First-principles data

[r2SCAN+rVV10] Nb2ZrIn2S6 in No. 155: density of states at the Fermi level = 0.44 per eV per atom
[r²SCAN] Ni4YAs2 in No. 136: shear elastic modulus = 69.4 GPa, tensile modulus = 182 GPa, Poisson ratio (ν) = 0.31, density = 8.10 g/cm3, bulk modulus (K) = 160 GPa, universal elastic anisotropy index = 0.17